PET-OMAD-S (machine-learned potential) predicts that antifluorite Na2Se [Fm-3m] has a unit-cell volume (Z = 4) of 312.0 Å³.